## 15R-silicon carbide (R3m), Si-site As (As$_{Si}$), Wyckoff site 3a, x = 0, y = 0, z = 0.27
DFT-HSE06 results
ε(+/0) − E$_{v}$: 2.81 eV
E$_{c}$ − ε(+/0): 0.05 eV
measured: SiC (4H, P63mc): defect level below the conduction band 127 meV (for As, donor, cubic site)

## BiVO4 (Pbcn), interstitial H
DD-RSH-CAM results
ε(+/0) − E$_{v}$: 1.90 eV
E$_{c}$ − ε(+/0): 2.61 eV